r²SCAN+rVV10 predicts that monolayer WTeS stacked on monolayer PdS2 has an adhesion energy of 16.64 meV/Å^2, an interlayer distance of 3.223 Å and an interface dipole (ID) of 0.05 eV.
r²SCAN gives Fe interstitial migration in Cu2O [No. 224] (cuprite, q = +1, unpaired electrons: 3) (remark: The search reached its limit of time before it had tried every likely hop, so a lower path is likelier than usual; The lowest form's or the saddle's largest moves, in the smaller cell and then in HSE06, add up to over 0.8 Å, so HSE06's value is less sure) a migration barrier for 3D percolation of 0.67 eV.